Q: What does r²SCAN+rVV10 give for RuGe(100)/ZnP2(001)?
A: The interface separation energy is 1.84 J/m^2, the shortest film–substrate distance is 2.20 Å and the interfacial dipole energy is 0.491 eV.

Q: What does r2SCAN give for hexagonal Gd2O3 (calculated at 600 K)?
A: The lattice thermal conductivity (κl) along [100] is 2.6 W/(m K), the b-axis lattice thermal conductivity is 2.6 W/(m K) and the lattice thermal conductivity along the c axis is 2.5 W/(m K).

Q: What does r2SCAN give for Sr2NiSi2 (C2/m, no. 12) (remark: metallic, and in good metals electrons carry most of the heat)?
A: The Pugh's ductility index (B/G) is 2.34, the longitudinal acoustic velocity is 4.23 km/s, the transverse elastic wave velocity vt is 2.21 km/s, the average sound speed v_avg is 2.47 km/s, the Debye characteristic temperature is 258 K and the minimum phonon thermal conductivity is 0.59 W/(m K).

Task: estimate the r2SCAN result for a random alloy of CuIn0.125Ga0.875Se2 (I-42d).
Answer: energy of mixing 2.8 meV/atom, solid-solution interaction parameter W 0.104 eV per shared site, mass density 5.56 g cm⁻³ and departure of the cell volume from Vegard's law (positive if larger) 0.0 %

Q: What does r2SCAN give for Sr2InSn (P21/m, no. 11)?
A: The bulk modulus is 33 GPa.

Task: estimate the r2SCAN result for CuSbBO5 (C2/c, no. 15).
Answer: energy above hull (E_hull) 92 meV/atom, crystal binding energy relative to isolated atoms 4.94 eV per atom, mass density 5.50 g cm⁻³ and formation energy per atom including spin-orbit coupling -1.581 eV per atom

Q: What does r2SCAN give for Mg3Rh7P4 (C2/m)?
A: The single-crystal elastic constant C46 is 5.8 GPa.

Q: What does r2SCAN give for ZrIrPdAl (F-43m, no. 216)?
A: The average volume of zirconium atoms by Bader partitioning is 12.1 Å^3, the average volume of iridium atoms by Bader partitioning is 25.7 Å^3, the average volume of palladium atoms by Bader partitioning is 19.2 Å^3 and the average volume of aluminum atoms by Bader partitioning is 7.8 Å^3.